Calculated properties

crystal & symmetry & functional & result \\
\hline
Ba2Mg6Si2Ge & Amm2 & r2SCAN meta-GGA & conventional cell volume (Z = 2) 571.9 Å³; volume per atom 26.00 Å³ \\
Na₄Bi₂Te & P4/mmm & optB86b-vdW & cell volume 208.8 Å³; number of formula units Z 1 \\
ScAgGa & P6̄m2 & r2SCAN meta-GGA & volume of the unit cell (Z = 1) 55.10 Å³; volume per atom 18.37 Å³ \\
scandium aluminate & Pmc2₁ & r2SCAN meta-GGA & unit cell volume (Z = 2) 100.6 Å³ \\